Computed values

At the PBEsol+DMFT at 600 K with a fixed double counting, paramagnetic level, cubic MnCo₃ [Pm3̄m, No. 221] (double counting: fixed, bands: pbesol, kelvin: 600) shows an energy gap from paramagnetic DMFT of 0.0 eV, a DMFT mass renormalization of 2.63, a coefficient of the T-linear electronic heat capacity per formula unit in DMFT of 50.1 mJ/(mol K²), a max. long-lived local moment mz (DMFT, PM phase) of 1.82 μB and a maximum DMFT instantaneous local moment √⟨m_z²⟩ of 2.63 μB.